- AlSb/In0.125Ga0.875Sb on In0.125Ga0.875Sb(001): HSE06 with spin–orbit coupling conduction band lineup (In₀.₁₂₅Ga₀.₈₇₅Sb measured from AlSb) -0.644 eV, valence band lineup (AlSb measured from In₀.₁₂₅Ga₀.₈₇₅Sb) -0.477 eV, calculated Eg(AlSb) 1.537 eV, calculated Eg(In₀.₁₂₅Ga₀.₈₇₅Sb) 0.416 eV
- Y2Mg3Ag2 (space group C2/m): r²SCAN imaginary dielectric function ε2 (interband only) at 0.5 eV 101, imaginary dielectric function ε2 (interband only) at 0.75 eV 58, imaginary dielectric function ε2 (interband only) at 1 eV 31, imaginary dielectric function ε2 (interband only) at 1.25 eV 19, imaginary dielectric function ε2 (interband only) at 1.5 eV 13, imaginary dielectric function ε2 (interband only) at 2 eV 11
- Pr₂SeS₂ (space group P3̄m1): Boltzmann equation in r2SCAN coherence fraction κC/(κP + κC) at room temperature from r2SCAN BTE calculations 4.95 %, κL anisotropy (max/min) at room temperature from the r²SCAN phonon BTE 1.21, minimum over directions of the lattice thermal conductivity κl at room temperature from r2SCAN Boltzmann transport 1.93 W/(m·K), average relative linewidth ⟨Γ/ω⟩ at room temperature from the r2SCAN phonon Boltzmann equation 2.96 %, Tr(κL)/3 (r2SCAN, T = 300 K) 2.07 W/(m·K)
- hexagonal Pd₂Ge, (303̄2) surface: r2SCAN+rVV10 specific surface energy 1.6 J/m^2
- HfZr₃TiO₁₀ (space group R3m): r²SCAN E_f -3.6 eV atom⁻¹
- VNi6Cu2 (space group P-62m): r²SCAN maximum ρλ over the transport axes 32.1 ×10⁻¹⁶ Ω m²
- Ta₃Nb₄Au₂ (space group C2/m): r²SCAN (remark: metallic, and in good metals electrons carry most of the heat) Pugh's ratio B/G 3.06, longitudinal wave speed cL 4.53 km s⁻¹, transverse speed of sound 2.16 km s⁻¹, mean acoustic wave velocity 2.43 km s⁻¹, θ_Debye 277 K, minimum lattice thermal conductivity 0.72 W/(m·K)
- Zr₅Se₄ (space group I4/m): r²SCAN elastic stiffness coefficient c33 149.9 GPa, elastic stiffness coefficient c44 53.26 GPa, Poisson's ratio νH in the Hill approximation 0.319, polycrystalline longitudinal sound velocity 4.500 km s⁻¹, shear sound speed (polycrystalline) 2.321 km s⁻¹, ΘD (elastic) 275.1 K